Calculated properties

FeTiWO₆ [No. 102]
functional: r2SCAN+U
n(Fe 3d) per atom summed over filled states: 6.1
band center ε_3d − E_VBM of occupied Fe states: -3.40 eV
n(Ti 3d) per atom summed over filled states: 1.8
band center ε_3d − E_VBM of occupied Ti states: -4.75 eV
n(W 5d) per atom summed over filled states: 2.9
band center ε_5d − E_VBM of occupied W states: -5.86 eV